First-principles data

Task: estimate the Stillinger-Weber (force field) result for Hg2Cd3Se3Te2 in Cm.
Answer: incompressibility 48 GPa

Q: What does r²SCAN give for Ti5Tl in R32?
A: The incompressibility is 116 GPa.